PET-MAD-S 1.6 (machine-learned potential) gives Ta4Nb4SiCN4 in C222 a cell volume V (28 atoms) of 366.3 Å³ and a volume per atom of 13.08 Å³.

r2SCAN meta-GGA predicts that half-Heusler TiPtGe in F-43m has a cell volume V (12 atoms) of 210.4 Å³.

PET-OMat-S (machine-learned potential) predicts that intermetallic MnCoPdNi in No. 25 has a cell volume V of 50.99 Å³ and a number of formula units Z of 1.

r2SCAN meta-GGA gives NaCuAl2Se4 in I-4 a cell volume V of 382.7 Å³ and a number of formula units Z of 2.

PET-OMat-S (machine-learned potential) predicts that MgCd4SSe4 in No. 44 has a cell volume V of 569.0 Å³, a number of atoms in the cell of 20 and a volume per atom of 28.45 Å³.

r2SCAN+rVV10 gives kagome iron germanide a cell volume V of 87.86 Å³ and a number of atoms in the cell of 6.

r2SCAN meta-GGA predicts that Ba2AlBiO6 in Fm-3m has a cell volume V (Z = 4) of 537.0 Å³.

r2SCAN meta-GGA gives erbium iron hydride (Er2Fe17H) in No. 166 a cell volume V (hexagonal axes) of 777.6 Å³ and a number of atoms in the cell of 60.

vdW-DF gives molybdenum disulfide in No. 166 a cell volume V (hexagonal axes, Z = 3) of 179.1 Å³.

r2SCAN meta-GGA predicts that potassium sodium barium fluoride (KNaBa2F6) in No. 11 has a cell volume V (20 atoms) of 387.2 Å³.

r2SCAN meta-GGA predicts that cobalt tetrafluoride in No. 36 has a cell volume V (20 atoms) of 341.8 Å³.

DFT-LDA predicts that tin platinum selenide (SnPtSe4) in No. 10 has a cell volume V (Z = 1) of 130.5 Å³ and a volume per atom of 21.75 Å³.

r2SCAN+U+rVV10 predicts that PrCu3ScTc3O12 in P2/c has a cell volume V of 431.2 Å³, a number of formula units Z of 2 and a volume per atom of 10.78 Å³.

PET-OMat-S (machine-learned potential) predicts that calcium titanium rhenium oxide (Ca2TiReO6) in No. 225 has a cell volume V of 483.6 Å³ and a number of formula units Z of 4.

r2SCAN meta-GGA predicts that strontium indium oxide (Sr9In3O2) in No. 164 has a cell volume V of 442.4 Å³ and a number of formula units Z of 1.

HISS+SOC predicts that tantalum niobium carbide (Ta4Nb2C3) in No. 156 has a cell volume V (Z = 1) of 123.1 Å³.